Computed values

compound, space group, case, functional, "phonon-limited resistivity at 77 K from the Ziman formula (r2SCAN, including any spin-orbit correction) [μΩ-cm]"
BiSc3Te2, Cmcm, spin-orbit: if heavy, "the Boltzmann equation for a metal (r2SCAN, scaled by Ziman's formula, with PBEsol's spin-orbit correction)", 4.64
SbZr2, No. 139, -, "the Boltzmann equation for a metal (r2SCAN, scaled by Ziman's formula, with PBEsol's spin-orbit correction)", 6.34